Simulation summary

Formula  Space group  Method  Result
monoclinic PbIn<sub>2</sub>Br<sub>4</sub>  C2/m, #12  r2SCAN+rVV10  electron DOS mass m<sub>de</sub> 0.25 m₀; conduction-band effective DOS at 300 K 3.2e+18 cm⁻³; energy difference between the first and second conduction bands 1.41 eV; effective hole mass 0.31 m₀; hole density-of-states effective mass 0.32 m₀; effective density of states in the valence band at 300 K 4.5e+18 cm⁻³
CaNiSc4O8  R3m  r2SCAN+U  electron DOS mass m<sub>de</sub> 2.4 m₀; conduction-band effective DOS at 300 K 9.6e+19 cm⁻³; gap to the next-higher conduction band in the same spin channel 0.00 eV; effective hole mass 18 m₀; hole density-of-states effective mass 23 m₀; effective density of states in the valence band at 300 K 2.7e+21 cm⁻³
monoclinic Tl<sub>2</sub>CeBiS<sub>4</sub>  P2/m, #10  r2SCAN+rVV10  electron DOS mass m<sub>de</sub> 0.64 m₀; conduction-band effective DOS at 300 K 1.3e+19 cm⁻³; gap to the next-higher conduction band in the same spin channel 0.23 eV; hole density-of-states effective mass 25 m₀; effective density of states in the valence band at 300 K 3.1e+21 cm⁻³; ΔE to next VB (same spin) 1.06 eV
orthorhombic Rb<sub>2</sub>LiCaCl<sub>5</sub>  Cmc2<sub>1</sub>, #36  r2SCAN+rVV10  electron DOS mass m<sub>de</sub> 1.6 m₀; conduction-band effective DOS at 300 K 5.3e+19 cm⁻³; energy difference between the first and second conduction bands 0.05 eV; effective hole mass 6.1 m₀; hole density-of-states effective mass 7.6 m₀; effective density of states in the valence band at 300 K 5.3e+20 cm⁻³